Al2O3-SiO2-MgO-SrO glass (molar ratio 25.8:32.7:23.9:17.6)
functional: r²SCAN+rVV10
remark: a learned potential made the glass; this method failed its lab check; its conductivities tend to be low
Allen-Feldman thermal conductivity at 300 K: 0.959 W/(m K)
thermal diffusivity at 300 K: 0.448 mm²/s

TiZn2Si (P4/mmm), -1% biaxial strain in the (001) plane
functional: DFT (LDA)
volume: 13.2 Å³/atom

Cs2(HTe)(SeH) (Pm)
functional: hybrid DFT (HSE06)
computed least direct gap: 3.46 eV
computed band gap with spin-orbit coupling: 3.18 eV
computed least direct gap with spin-orbit coupling: 3.22 eV

A15 Mo3Ge
functional: DFT (r2SCAN)
mean linear thermal expansion (1000 K): 7.0 ppm/K
mean linear thermal expansion (1300 K): 7.1 ppm/K

YMn3Ni2 (Cmmm)
functional: DFT (r2SCAN)
field gradient Vzz (Y): 5.20 ×10²¹ V/m²
field gradient's asymmetry (Y): 0.24
field gradient Vzz (Ni): -0.75 ×10²¹ V/m²
field gradient's asymmetry (Ni): 0.75
quadrupole coupling size (Ni): 2.93 MHz
highest NQR line (Ni): 1.60 MHz

TiS2 (R-3m), N on S's site, in the growth that favours it most
functional: r²SCAN+rVV10 with HSE06 band edges
formation energy with Fermi level in mid gap: 1.57 eV

2D heterostructure WSeTe/PdSe2
functional: r²SCAN+rVV10
binding energy: 16.41 meV/Å²
spacing: 3.515 Å
interface dipole: -0.176 eV

CaGa2TeO6 (C2/c)
functional: DFT (r2SCAN)
remark: has imaginary modes; without LO-TO splitting
top optical phonon: 781 cm-1

V2Al3 (P4/m)
functional: DFT (r2SCAN)
reflectance (450 nm): 46 %
reflectance (550 nm): 48 %
reflectance (633 nm): 51 %
reflectance (650 nm): 52 %

Ag6InBi (P-6m2)
functional: DFT (r2SCAN)
energy of formation: 0.03 eV/atom

Cu3GeS4 (I-42m), (111) surface
functional: DFT (r2SCAN)
surface energy: 0.61 J/m2

wurtzite-derived Mg2SbN3 (Cmc21), Sb vacancy
functional: r²SCAN with HSE06 band edges
emission width at 300 K (electron capture at charge +2): 0.48 eV

YBi3 (Pmm2)
functional: r²SCAN+rVV10
volume: 32.8 Å³/atom

Pr12Ni6Ge (Im-3), (110) surface, ISPIN = 1
functional: DFT (r2SCAN)
remark: perhaps lowered by a distortion
surface energy: 0.88 J/m2

Sr(SH)2 (P-3m1)
functional: hybrid DFT (HSE06)
computed layer band gap: 4.89 eV

MgInGaO4 (P4122)
functional: r²SCANh
computed least direct gap: 3.78 eV
computed band gap with spin-orbit coupling: 3.78 eV
density: 5.81 g/cm³
energy above competing phases: 33 meV/atom